Task: estimate the DFT-r2SCAN result for Au2 La1 (I4₁/amd).
Answer: n(La 5d) per atom summed over filled states 2.1, centre of gravity of the occupied La 5d states with respect to the Fermi energy -2.81 eV, n(La 4f) per atom summed over filled states 0.2, centre of gravity of the occupied La 4f states with respect to the Fermi energy -2.66 eV, n(Au 5d) per atom summed over filled states 9.6 and centre of gravity of the occupied Au 5d states with respect to the Fermi energy -4.87 eV

Task: estimate the LC-ωPBE result for LiNbFePb (F-43m).
Answer: calculated energy gap 5.30 eV

Task: estimate the DFT-HSE06 result for Li4 O6 Pb1 Rh1 (C2).
Answer: calculated energy gap 1.51 eV

Task: estimate the DFT-r2SCAN result for Mg1 O6 Si2 Zn1 (C2/c) (remark: without LO-TO splitting).
Answer: ω_max(Γ) 1068 cm⁻¹

Q: What does r²SCAN+rVV10 give for C32H28CaO14PbS4 (C2/m)?
A: The minimum H–C interatomic distance is 1.08 Å, the minimum C–O interatomic distance is 1.25 Å, the C–C nearest-neighbor distance is 1.38 Å, the minimum O–S interatomic distance is 1.44 Å, the minimum Ca–O interatomic distance is 2.30 Å and the minimum Pb–O interatomic distance is 2.59 Å.

Q: What does DFT-HSE06 give for Ag3 Bi1 Te3 (R-3)?
A: The calculated Eg^dir is 1.40 eV.

Q: What does r²SCAN+rVV10 give for MgSc₂S₄(100) [Fd-3m] with a FeNi₃(100) [Pm-3m] overlayer (remark: this method failed a lab check: work of separation)?
A: The ideal work of separation is 1.90 J/m2.

Q: What does DFT-r2SCAN give for Al9 Ni1 Sr1 (P6₃/mmc)?
A: The K0 is 78 GPa.